Computed values

formula  symmetry  method  result
ordered Ga₀.₅Al₀.₅P₀.₂₅As₀.₇₅  R3m  SevenNet-0 (machine-learned potential)  conventional cell volume (hexagonal axes, 24 atoms) 549.4 Å³
Ir₄In₃Sb₃Te₆  R3  r²SCAN  unit cell volume (hexagonal axes) 1251 Å³; number of atoms in the cell 48
MoSi2-type CuHf₂  -  r²SCAN  unit cell volume (Z = 2) 111.2 Å³
Ti₃LiN₄  Cmmm  r²SCAN  unit cell volume 148.3 Å³; number of atoms in the cell 16; volume per atom 9.270 Å³
Be₂Ge  Fm-3m  GGA-PBE  volume of the unit cell 155.0 Å³; number of atoms in the cell 12; volume per atom 12.92 Å³
hexagonal zinc(II) selenide  -  PET-MAD-S 1.6 (machine-learned potential)  unit cell volume 91.13 Å³; number of formula units Z 2; volume per atom 22.78 Å³
SrCaAuSb  F-43m  LDA  cell volume V (16 atoms) 418.2 Å³
Nb₂CoBaO₈  P-1  r2SCAN+U  cell volume 175.8 Å³; number of formula units Z 1